First-principles data

| Crystal | Symmetry | Functional | Cell volume [Å³] | Number of formula units Z | Volume per atom [Å³] |
|---|---|---|---|---|---|
| BiSbO3 | Pna21, No. 33 | r2SCAN meta-GGA | 354.7 | 4 | 17.74 |